DFT results

MnNbVO6 [Pca21, orthorhombic]
functional: r2SCAN+U
zz component of the Mn electric-field-gradient tensor in its principal axis system: 1.77 ×10²¹ V/m²
manganese electric field gradient (EFG) asymmetry parameter: 0.09
magnitude of e²qQ/h at the Mn site: 14.1 MHz
Mn NQR frequency ν_NQR (highest line): 4.23 MHz
zz component of the Nb electric-field-gradient tensor in its principal axis system: 8.20 ×10²¹ V/m²
niobium electric field gradient (EFG) asymmetry parameter: 0.28

CaYPt2 [Pmn21, orthorhombic]
functional: r²SCAN
zz component of the Ca electric-field-gradient tensor in its principal axis system: -1.31 ×10²¹ V/m²
calcium electric field gradient (EFG) asymmetry parameter: 0.29
magnitude of e²qQ/h at the Ca site: 1.29 MHz
Ca NQR frequency ν_NQR (highest line): 0.274 MHz
zz component of the Y electric-field-gradient tensor in its principal axis system: 3.87 ×10²¹ V/m²
yttrium electric field gradient (EFG) asymmetry parameter: 0.75

Y6SnSe3S2 [C2/m, monoclinic]
functional: r²SCAN
zz component of the Sn electric-field-gradient tensor in its principal axis system: -1.80 ×10²¹ V/m²
tin electric field gradient (EFG) asymmetry parameter: 0.50
zz component of the S electric-field-gradient tensor in its principal axis system: -0.84 ×10²¹ V/m²
sulfur electric field gradient (EFG) asymmetry parameter: 0.11
magnitude of e²qQ/h at the S site: 1.41 MHz
S NQR frequency ν_NQR (highest line): 0.708 MHz

ordered Ba0.5Sr0.5InSn [P63/mmc, hexagonal]
functional: r²SCAN
zz component of the Sn electric-field-gradient tensor in its principal axis system: -10.0 ×10²¹ V/m²
tin electric field gradient (EFG) asymmetry parameter: 0.00

K2Ca(SO4)2 [R-3m, rhombohedral]
functional: r²SCAN
zz component of the K electric-field-gradient tensor in its principal axis system: -1.53 ×10²¹ V/m²
potassium electric field gradient (EFG) asymmetry parameter: 0.00
magnitude of e²qQ/h at the K site: 2.22 MHz
K NQR frequency ν_NQR (highest line): 1.11 MHz
zz component of the Ca electric-field-gradient tensor in its principal axis system: -3.37 ×10²¹ V/m²
calcium electric field gradient (EFG) asymmetry parameter: 0.00

AuAlS2 [P2/c, monoclinic]
functional: r²SCAN
zz component of the Al electric-field-gradient tensor in its principal axis system: -0.61 ×10²¹ V/m²
aluminum electric field gradient (EFG) asymmetry parameter: 0.09
magnitude of e²qQ/h at the Al site: 2.16 MHz
Al NQR frequency ν_NQR (highest line): 0.646 MHz
zz component of the S electric-field-gradient tensor in its principal axis system: 6.83 ×10²¹ V/m²
sulfur electric field gradient (EFG) asymmetry parameter: 0.20

RbTlCO3 [C2/m, monoclinic]
functional: r²SCAN
zz component of the Rb electric-field-gradient tensor in its principal axis system: 5.40 ×10²¹ V/m²
rubidium electric field gradient (EFG) asymmetry parameter: 0.32
magnitude of e²qQ/h at the Rb site: 17.4 MHz
Rb NQR frequency ν_NQR (highest line): 8.87 MHz
zz component of the Tl electric-field-gradient tensor in its principal axis system: -12.1 ×10²¹ V/m²
thallium electric field gradient (EFG) asymmetry parameter: 0.50

SrRhAgAs [P4/nmm, tetragonal]
functional: r²SCAN
zz component of the Sr electric-field-gradient tensor in its principal axis system: -5.09 ×10²¹ V/m²
strontium electric field gradient (EFG) asymmetry parameter: 0.00
magnitude of e²qQ/h at the Sr site: 37.5 MHz
Sr NQR frequency ν_NQR (highest line): 6.25 MHz
zz component of the Rh electric-field-gradient tensor in its principal axis system: -0.47 ×10²¹ V/m²
rhodium electric field gradient (EFG) asymmetry parameter: 0.00

C18H13BF2N2O3 [P-1, triclinic]
functional: r2SCAN+rVV10
zz component of the B electric-field-gradient tensor in its principal axis system: 0.139 ×10²¹ V/m²
boron electric field gradient (EFG) asymmetry parameter: 0.89
magnitude of e²qQ/h at the B site: 0.136 MHz
B NQR frequency ν_NQR (highest line): 0.077 MHz

HfRh4 [I4/m, tetragonal]
functional: r²SCAN
zz component of the Hf electric-field-gradient tensor in its principal axis system: 2.49 ×10²¹ V/m²
hafnium electric field gradient (EFG) asymmetry parameter: 0.00
magnitude of e²qQ/h at the Hf site: 203 MHz
Hf NQR frequency ν_NQR (highest line): 43.5 MHz
zz component of the Rh electric-field-gradient tensor in its principal axis system: 3.03 ×10²¹ V/m²
rhodium electric field gradient (EFG) asymmetry parameter: 0.71

MgZrAl [P-62m, hexagonal]
functional: r²SCAN
zz component of the Mg electric-field-gradient tensor in its principal axis system: 0.48 ×10²¹ V/m²
magnesium electric field gradient (EFG) asymmetry parameter: 0.77
magnitude of e²qQ/h at the Mg site: 2.31 MHz
Mg NQR frequency ν_NQR (highest line): 0.634 MHz
zz component of the Zr electric-field-gradient tensor in its principal axis system: -11.9 ×10²¹ V/m²
zirconium electric field gradient (EFG) asymmetry parameter: 0.05

YMn4P2 [P42/mnm, tetragonal]
functional: r²SCAN
zz component of the Y electric-field-gradient tensor in its principal axis system: -1.03 ×10²¹ V/m²
yttrium electric field gradient (EFG) asymmetry parameter: 0.25
zz component of the Mn electric-field-gradient tensor in its principal axis system: -3.67 ×10²¹ V/m²
manganese electric field gradient (EFG) asymmetry parameter: 0.34
magnitude of e²qQ/h at the Mn site: 29.3 MHz
Mn NQR frequency ν_NQR (highest line): 8.58 MHz

alpha-PbO2-type SnO2
functional: r²SCAN
zz component of the Sn electric-field-gradient tensor in its principal axis system: -2.74 ×10²¹ V/m²
tin electric field gradient (EFG) asymmetry parameter: 0.66
zz component of the O electric-field-gradient tensor in its principal axis system: -10.3 ×10²¹ V/m²
oxygen electric field gradient (EFG) asymmetry parameter: 0.41
magnitude of e²qQ/h at the O site: 6.39 MHz
O NQR frequency ν_NQR (highest line): 1.86 MHz

Cs2Mn2Cl7 [Cmmm]
functional: r2SCAN+U+rVV10
zz component of the Cs electric-field-gradient tensor in its principal axis system: -0.50 ×10²¹ V/m²
cesium electric field gradient (EFG) asymmetry parameter: 0.80
magnitude of e²qQ/h at the Cs site: 0.042 MHz
Cs NQR frequency ν_NQR (highest line): 0.008 MHz
zz component of the Mn electric-field-gradient tensor in its principal axis system: -5.60 ×10²¹ V/m²
manganese electric field gradient (EFG) asymmetry parameter: 0.20

RbCo2SbCl8 [R-3]
functional: r2SCAN+U+rVV10
zz component of the Rb electric-field-gradient tensor in its principal axis system: 1.69 ×10²¹ V/m²
rubidium electric field gradient (EFG) asymmetry parameter: 0.00
magnitude of e²qQ/h at the Rb site: 5.45 MHz
Rb NQR frequency ν_NQR (highest line): 2.72 MHz
zz component of the Co electric-field-gradient tensor in its principal axis system: 0.87 ×10²¹ V/m²
cobalt electric field gradient (EFG) asymmetry parameter: 0.00

Pd14GaGe [Amm2]
functional: r²SCAN
zz component of the Ga electric-field-gradient tensor in its principal axis system: -5.02 ×10²¹ V/m²
gallium electric field gradient (EFG) asymmetry parameter: 0.25
magnitude of e²qQ/h at the Ga site: 20.8 MHz
Ga NQR frequency ν_NQR (highest line): 10.5 MHz
zz component of the Ge electric-field-gradient tensor in its principal axis system: -6.20 ×10²¹ V/m²
germanium electric field gradient (EFG) asymmetry parameter: 0.07